As2CsMg2Na (P4mm) by r2SCAN+rVV10 shifted to the HSE06 gap -> index of refraction at 589 nm for light polarized perpendicular to the c-axis 2.94, index of refraction along c at a wavelength of 589 nm 3.23
BaSi2-type barium digermanide by r2SCAN shifted to the HSE06 gap -> refractive index at 589 nm for light polarized along a 4.34, n (E ∥ b, λ = 589 nm) 4.59, index of refraction along c at a wavelength of 589 nm 4.83
PtSSe (R-3m) by r2SCAN+rVV10 shifted to the HSE06 gap -> index of refraction at 589 nm for light polarized perpendicular to the c-axis 5.25, index of refraction along c at a wavelength of 589 nm 4.03
Bi2OS2 (Ibam) by r2SCAN shifted to the HSE06 gap+SOC -> refractive index at 589 nm for light polarized along a 3.92, n (E ∥ b, λ = 589 nm) 5.57, index of refraction along c at a wavelength of 589 nm 4.64
C6Cs2MnN6Na (P2_1/c) by r2SCAN shifted to the HSE06 gap -> n (λ = 589 nm, E at 6° to a) 1.65, 589 nm index of refraction with vibration direction nearly normal to (001) 1.66, n (E ∥ b, λ = 589 nm) 1.66
Cl8Fe2HgRb (C2/m) by r2SCAN+U+rVV10 shifted to the HSE06 gap -> n (λ = 589 nm, E at 3° to a) 0.89, n (E ∥ b, λ = 589 nm) 0.91, 589 nm index of refraction with vibration direction nearly normal to (001) 1.92
CdNpO8Te2 (C2/m) by r2SCAN+rVV10 shifted to the HSE06 gap -> n (λ = 589 nm, E at 53° to a) 1.94, n (E ∥ b, λ = 589 nm) 2.04, n at 589 nm along the indicatrix axis 33° from the crystallographic c axis 2.13
Br6PuTh (R-3) by r2SCAN+rVV10 shifted to the HSE06 gap -> index of refraction at 589 nm for light polarized perpendicular to the c-axis 1.74, index of refraction along c at a wavelength of 589 nm 1.95